First-principles data

ordered AlSe0.75S0.25 [P3m1, trigonal] by r2SCAN+D4 => conventional cell volume 193.9 Å³, number of atoms in the cell 8
La23CmCu23AuBi32 [P1, triclinic] by r2SCAN+rVV10 => cell volume V 2018 Å³, number of atoms in the cell 80
Y2HfN3 [P-3m1] by SevenNet-l3i5 (machine-learned potential) => unit cell volume (Z = 1) 81.28 Å³
GaAl3O6 [Cm] by PBE => volume of the conventional unit cell (20 atoms) 194.6 Å³
TaSe4 [C2/m] by r2SCAN+rVV10 => unit cell volume 503.8 Å³, number of atoms in the cell 20
MnLiF4 [P21/c, monoclinic] by r2SCAN => unit-cell volume (Z = 2) 130.4 Å³
Al4RuNiY2 [Amm2, orthorhombic] by r2SCAN => conventional cell volume 293.0 Å³, number of atoms in the cell 16
K2CeAg2S4 [C2/m] by r2SCAN+rVV10 => cell volume (18 atoms) 432.2 Å³
PtLi2 [P6/mmm, hexagonal] by PBEsol => unit-cell volume 39.60 Å³, number of atoms in the cell 3
Ta8C5 [R-3m, rhombohedral] by PBE => cell volume V (hexagonal axes, Z = 3) 516.1 Å³
YbSb2O4I [P4/mmm] by PBEsol => volume of the unit cell (Z = 1) 128.8 Å³
tetragonal strontium tungsten oxide by r2SCAN => cell volume (24 atoms) 352.1 Å³
CdNa2GeO4 [I-4, tetragonal] by r2SCAN => unit cell volume 232.0 Å³, number of formula units Z 2, volume per atom 14.50 Å³
InSbS4 [P2/m, monoclinic] by r2SCAN+rVV10 => volume of the conventional unit cell 138.1 Å³, number of atoms in the cell 6
BeS [P-3m1] by rev-vdW-DF2 => volume of the unit cell (4 atoms) 62.81 Å³
Co2MoW [P4/mmm, tetragonal] by r2SCAN => volume of the unit cell 51.17 Å³, number of formula units Z 1
Mo5MgSe8 [F-43m, cubic] by r2SCAN => unit cell volume (56 atoms) 1208 Å³, volume per atom 21.57 Å³
NiWTa2 [P4/mmm, tetragonal] by MACE-MPA-0 (machine-learned potential) => volume of the conventional unit cell 63.08 Å³, number of formula units Z 1
Mo2TaHfO8 [C2/m, monoclinic] by r2SCAN => cell volume 286.1 Å³, number of atoms in the cell 24
alpha-diantimony tritelluride by rVV10 => volume of the unit cell (hexagonal axes, Z = 3) 512.0 Å³, volume per atom 34.14 Å³
ZnMg3Si4O12 [C2, monoclinic] by PBEsol => unit-cell volume 562.7 Å³, number of formula units Z 2, volume per atom 14.07 Å³
SrZrO3 (strontium zirconium trioxide) [Imma, orthorhombic] by PBEsol => unit cell volume (20 atoms) 275.1 Å³, volume per atom 13.75 Å³
Al2Hf4CN [P-3m1, trigonal] by PBEsol => unit-cell volume (8 atoms) 126.4 Å³, volume per atom 15.80 Å³
AgCaAs [P63/mmc, hexagonal] by r2SCAN => cell volume V 134.1 Å³, number of atoms in the cell 6
OsO2 [P42/mnm] by PBE+D3 => unit cell volume 64.38 Å³, number of atoms in the cell 6
ordered Ta3Ge0.5Si0.5 [Pm-3, cubic] by PET-OMAD-S (machine-learned potential) => unit cell volume (8 atoms) 131.9 Å³, volume per atom 16.49 Å³
GaAsO4 (gallium(III) arsenate) [C2/m, monoclinic] by r2SCAN+U => volume of the conventional unit cell 267.1 Å³, number of formula units Z 4
Ba2ZrSnO6 [P4/mmm] by MACE-MPA-0 (machine-learned potential) => unit cell volume (Z = 1) 150.4 Å³
PrAsTe [Pnma, orthorhombic] by PBEsol => unit-cell volume (Z = 4) 309.3 Å³, volume per atom 25.77 Å³
Cd8Ga8P8OS7 [P1] by r2SCANh => unit-cell volume 697.3 Å³, number of atoms in the cell 32, volume per atom 21.79 Å³
InNaGeF6 [P312, trigonal] by r2SCAN => unit cell volume (9 atoms) 151.8 Å³
CaTeF6 [C2/m, monoclinic] by r2SCAN => cell volume 311.7 Å³, number of formula units Z 2, volume per atom 19.48 Å³